Computed values

At the r²SCAN level, magnesium germanium nitride in P41212, tetragonal shows a unit cell volume (Z = 4) of 193.8 Å³ and a volume per atom of 12.11 Å³.

According to MACE-MPA-0 (machine-learned potential), Ga2GeSiO7 in Cm, monoclinic has a unit cell volume (22 atoms) of 250.2 Å³.

At the PBE level, magnesium arsenide in Pn-3m, cubic shows a unit cell volume (Z = 2) of 240.1 Å³.

At the r²SCAN level, tantalum niobium carbide (TaNbC2) in R-3m, rhombohedral shows a unit cell volume (hexagonal axes, 12 atoms) of 134.2 Å³.

According to PBEsol, NiCoIrAl3 in P4mm has a unit cell volume of 73.12 Å³, a number of atoms in the cell of 6 and a volume per atom of 12.19 Å³.

At the r²SCAN level, LaPtGa intermetallic in Pnma, orthorhombic shows a unit cell volume of 259.1 Å³ and a number of formula units Z of 4.

According to MS1, Na2ZrSeO6 in R-3, rhombohedral (remark: doubtful: the cell isn't fully relaxed) has a unit cell volume (hexagonal axes, Z = 3) of 335.5 Å³ and a volume per atom of 11.18 Å³.

According to PBEsol, Cd3HgSeS3 in Ima2 has a unit cell volume of 826.0 Å³ and a number of formula units Z of 4.

According to r²SCAN, rubidium mercury telluride (RbHg3Te) in P-6m2, hexagonal has a unit cell volume (Z = 1) of 178.2 Å³.

At the MACE-MPA-0 (machine-learned potential) level, Ta2Nb3WC6 in P3m1 shows a unit cell volume (12 atoms) of 134.3 Å³.

According to r²SCAN+U+rVV10, Cr(OH)F2·H2O in Cmc21, orthorhombic has a unit cell volume of 290.2 Å³, a number of formula units Z of 4 and a volume per atom of 9.070 Å³.

According to r²SCAN, zirconium titanium nitride (Zr2TiN) in Immm, orthorhombic has a unit cell volume of 135.4 Å³ and a number of formula units Z of 2.

At the PBEsol level, cadmium selenide in Fm-3m, cubic shows a unit cell volume of 178.3 Å³ and a number of formula units Z of 4.

According to PBEsol, BaCa3Zn2N2As2 in Pm, monoclinic has a unit cell volume of 208.2 Å³, a number of atoms in the cell of 10 and a volume per atom of 20.82 Å³.

At the PBEsol level, ZrTi2Ga4 intermetallic in I4/mmm, tetragonal shows a unit cell volume of 226.7 Å³ and a number of formula units Z of 2.

According to CHGNet 0.3.0 (machine-learned potential), tantalum tetratelluride in P4/mcc, tetragonal (remark: doubtful: it relaxed to a cell whose proportions differ from the given one's by over 8%) has a unit cell volume of 298.5 Å³, a number of formula units Z of 2 and a volume per atom of 29.85 Å³.